crystal; space group; method; result
L12 Al₃Ti; -; DFT (r2SCAN); "field gradient Vzz (Ti) 0.00 ×10²¹ V/m²; field gradient Vzz (Al) 1.74 ×10²¹ V/m²; field gradient's asymmetry (Al) 0.00; quadrupole coupling size (Al) 6.18 MHz; highest NQR line (Al) 1.85 MHz"
Ga₂In₅Zr₄; P2/m, No. 10; DFT (r2SCAN); "field gradient Vzz (Ga) 3.03 ×10²¹ V/m²; field gradient's asymmetry (Ga) 0.58; quadrupole coupling size (Ga) 12.5 MHz; highest NQR line (Ga) 6.60 MHz"
Ge₁₇Na₂Rb; Fd3̄m, No. 227; DFT (r2SCAN); "field gradient Vzz (Rb) 0.00 ×10²¹ V/m²; field gradient Vzz (Na) -0.04 ×10²¹ V/m²; field gradient's asymmetry (Na) 0.00; quadrupole coupling size (Na) 0.101 MHz; highest NQR line (Na) 0.051 MHz"
NaP₂Se₆Y; P1̄, No. 2; r2SCAN+rVV10; "field gradient Vzz (Na) 0.74 ×10²¹ V/m²; field gradient's asymmetry (Na) 0.62; quadrupole coupling size (Na) 1.86 MHz; highest NQR line (Na) 0.988 MHz; field gradient Vzz (Y) -3.75 ×10²¹ V/m²; field gradient's asymmetry (Y) 0.69"
Gd2Sc2Ge2C; I4/mmm; DFT (r2SCAN); "field gradient Vzz (Gd) -16.5 ×10²¹ V/m²; field gradient's asymmetry (Gd) 0.01; quadrupole coupling size (Gd) 505 MHz; highest NQR line (Gd) 253 MHz; field gradient Vzz (Sc) -11.6 ×10²¹ V/m²; field gradient's asymmetry (Sc) 0.00"
Ag₂Ba₂Ca₃; C2/m, No. 12; DFT (r2SCAN); "field gradient Vzz (Ba) -5.07 ×10²¹ V/m²; field gradient's asymmetry (Ba) 0.80; quadrupole coupling size (Ba) 28.9 MHz; highest NQR line (Ba) 16.0 MHz; field gradient Vzz (Ag) -3.49 ×10²¹ V/m²; field gradient's asymmetry (Ag) 0.59"
Cu₆RhSr₂Zn; C2/m, No. 12; DFT (r2SCAN); "field gradient Vzz (Sr) 2.74 ×10²¹ V/m²; field gradient's asymmetry (Sr) 0.08; quadrupole coupling size (Sr) 20.2 MHz; highest NQR line (Sr) 3.37 MHz; field gradient Vzz (Rh) -7.81 ×10²¹ V/m²; field gradient's asymmetry (Rh) 0.05"
CaY2Si6; P6/mmm; DFT (r2SCAN); "field gradient Vzz (Si) -1.93 ×10²¹ V/m²; field gradient's asymmetry (Si) 0.17"
C₁₆H₁₃BrN₄O₄S; P1̄, No. 2; r2SCAN+rVV10; "field gradient Vzz (S) 4.95 ×10²¹ V/m²; field gradient's asymmetry (S) 0.26; quadrupole coupling size (S) 8.31 MHz; highest NQR line (S) 4.20 MHz; field gradient Vzz (Br) 74.4 ×10²¹ V/m²; field gradient's asymmetry (Br) 0.05"
O₆ScV₂Zr; P1, No. 1; r2SCAN+U; "field gradient Vzz (Sc) 2.39 ×10²¹ V/m²; field gradient's asymmetry (Sc) 0.25; quadrupole coupling size (Sc) 12.7 MHz; highest NQR line (Sc) 2.70 MHz; field gradient Vzz (Zr) 4.24 ×10²¹ V/m²; field gradient's asymmetry (Zr) 0.24"
AcAu₂RbSb₂; P3̄m1, No. 164; r2SCAN+rVV10; "field gradient Vzz (Sb) -25.6 ×10²¹ V/m²; field gradient's asymmetry (Sb) 0.00; quadrupole coupling size (Sb) 336 MHz; highest NQR line (Sb) 101 MHz"
CaPd2Ga5; Immm; DFT (r2SCAN); "field gradient Vzz (Ca) 2.44 ×10²¹ V/m²; field gradient's asymmetry (Ca) 0.03; quadrupole coupling size (Ca) 2.41 MHz; highest NQR line (Ca) 0.516 MHz; field gradient Vzz (Pd) -2.46 ×10²¹ V/m²; field gradient's asymmetry (Pd) 0.69"
Li₃CmTe₃; R3̄, No. 148; r2SCAN+rVV10; "field gradient Vzz (Li) -0.019 ×10²¹ V/m²; field gradient's asymmetry (Li) 0.44; quadrupole coupling size (Li) 0.018 MHz; highest NQR line (Li) 0.009 MHz; field gradient Vzz (Te) -4.02 ×10²¹ V/m²; field gradient's asymmetry (Te) 0.81"
Rb2MgCdCl6; R-3m; r2SCAN+rVV10; "field gradient Vzz (Cd) -1.03 ×10²¹ V/m²; field gradient's asymmetry (Cd) 0.00"
AgB₂O₆Sr₂; C2/m, No. 12; DFT (r2SCAN); "field gradient Vzz (B) 2.68 ×10²¹ V/m²; field gradient's asymmetry (B) 0.31; quadrupole coupling size (B) 2.63 MHz; highest NQR line (B) 1.33 MHz"
Au₂HfTe₃; C2/m, No. 12; r2SCAN+rVV10; "field gradient Vzz (Hf) -7.67 ×10²¹ V/m²; quadrupole coupling size (Hf) 625 MHz; highest NQR line (Hf) 132 MHz"
AcIMgO₆; P312, No. 149; DFT (r2SCAN); "field gradient Vzz (I) 0.40 ×10²¹ V/m²; field gradient's asymmetry (I) 0.00; quadrupole coupling size (I) 6.59 MHz; highest NQR line (I) 1.98 MHz; field gradient Vzz (O) 14.1 ×10²¹ V/m²; field gradient's asymmetry (O) 0.08"
C₆CoErN₆; P6₃/mmc, No. 194; DFT (r2SCAN); "field gradient Vzz (Co) -0.184 ×10²¹ V/m²; field gradient's asymmetry (Co) 0.00; quadrupole coupling size (Co) 1.87 MHz; highest NQR line (Co) 0.400 MHz; field gradient Vzz (C) -5.65 ×10²¹ V/m²; field gradient's asymmetry (C) 0.06"
CaIO₆Sc; P3̄1c, No. 163; DFT (r2SCAN); "field gradient Vzz (Ca) -0.32 ×10²¹ V/m²; field gradient's asymmetry (Ca) 0.00; quadrupole coupling size (Ca) 0.311 MHz; highest NQR line (Ca) 0.067 MHz; field gradient Vzz (Sc) 3.46 ×10²¹ V/m²; field gradient's asymmetry (Sc) 0.00"
AuHfPd; Cmmm, No. 65; DFT (r2SCAN); "field gradient Vzz (Pd) -8.68 ×10²¹ V/m²; field gradient's asymmetry (Pd) 0.29; quadrupole coupling size (Pd) 139 MHz; highest NQR line (Pd) 40.9 MHz"
Cu₆MgSr₂Zn; C2/m, No. 12; DFT (r2SCAN); "field gradient Vzz (Sr) -1.85 ×10²¹ V/m²; field gradient's asymmetry (Sr) 0.92; quadrupole coupling size (Sr) 13.7 MHz; highest NQR line (Sr) 2.11 MHz; field gradient Vzz (Mg) -2.93 ×10²¹ V/m²; field gradient's asymmetry (Mg) 0.12"
La2Mo2O7; Pnnm; r2SCAN+U; "field gradient Vzz (La) -11.7 ×10²¹ V/m²; field gradient's asymmetry (La) 0.67; quadrupole coupling size (La) 58.3 MHz; highest NQR line (La) 11.9 MHz; field gradient Vzz (Mo) -9.71 ×10²¹ V/m²; field gradient's asymmetry (Mo) 0.27"
BaGaZn; Imm2, No. 44; DFT (r2SCAN); "field gradient Vzz (Zn) 8.38 ×10²¹ V/m²; field gradient's asymmetry (Zn) 0.29; quadrupole coupling size (Zn) 24.7 MHz; highest NQR line (Zn) 7.30 MHz; field gradient Vzz (Ga) 2.14 ×10²¹ V/m²; field gradient's asymmetry (Ga) 0.37"
Sc3NiAl2C; Fd-3m; DFT (r2SCAN); "field gradient Vzz (Sc) -4.83 ×10²¹ V/m²; field gradient's asymmetry (Sc) 0.48; quadrupole coupling size (Sc) 25.7 MHz; highest NQR line (Sc) 5.37 MHz; field gradient Vzz (Ni) 2.02 ×10²¹ V/m²; field gradient's asymmetry (Ni) 0.00"
As₂CoO₆; P3̄1m, No. 162; r2SCAN+U; "field gradient Vzz (Co) 9.18 ×10²¹ V/m²; field gradient's asymmetry (Co) 0.00; quadrupole coupling size (Co) 93.2 MHz; highest NQR line (Co) 20.0 MHz; field gradient Vzz (As) 2.07 ×10²¹ V/m²; field gradient's asymmetry (As) 0.00"
Ce₃GaS₆; Cmc2₁, No. 36; DFT (r2SCAN); "field gradient Vzz (Ga) -1.72 ×10²¹ V/m²; field gradient's asymmetry (Ga) 0.69; quadrupole coupling size (Ga) 7.12 MHz; highest NQR line (Ga) 3.83 MHz"
CuRhO2; P63/mmc; DFT (r2SCAN); "field gradient Vzz (Cu) -7.90 ×10²¹ V/m²; field gradient's asymmetry (Cu) 0.00; quadrupole coupling size (Cu) 42.0 MHz; highest NQR line (Cu) 21.0 MHz; field gradient Vzz (Rh) 0.59 ×10²¹ V/m²; field gradient's asymmetry (Rh) 0.00"
K₄P₄SnSr₂; Cc, No. 9; r2SCAN+rVV10; "field gradient Vzz (Sn) -3.54 ×10²¹ V/m²; field gradient's asymmetry (Sn) 0.74"
HKPo; Pm, No. 6; r2SCAN+rVV10; "field gradient Vzz (Po) 173 ×10²¹ V/m²; field gradient's asymmetry (Po) 0.07"
LiTcO₄·3H₂O; P6₃mc, No. 186; r2SCAN+rVV10; "field gradient Vzz (Li) 0.034 ×10²¹ V/m²; field gradient's asymmetry (Li) 0.00; quadrupole coupling size (Li) 0.033 MHz; highest NQR line (Li) 0.016 MHz; field gradient Vzz (Tc) 0.69 ×10²¹ V/m²; field gradient's asymmetry (Tc) 0.00"
O₃RuTl; R3̄, No. 148; r2SCAN+rVV10; "field gradient Vzz (Tl) -5.07 ×10²¹ V/m²; field gradient's asymmetry (Tl) 0.00; field gradient Vzz (Ru) 5.83 ×10²¹ V/m²; field gradient's asymmetry (Ru) 0.00; quadrupole coupling size (Ru) 64.9 MHz; highest NQR line (Ru) 19.5 MHz"
epsilon-O₅PV; Cc, No. 9; DFT (r2SCAN); "field gradient Vzz (V) 1.84 ×10²¹ V/m²; field gradient's asymmetry (V) 0.85; quadrupole coupling size (V) 2.31 MHz; highest NQR line (V) 0.457 MHz; field gradient Vzz (P) -1.24 ×10²¹ V/m²; field gradient's asymmetry (P) 0.87"